With r2SCAN, we obtain for Ag2 Al1 Ga1 O4 in P-3m1 a dimensionless Fröhlich coupling strength for conduction electrons of 0.85.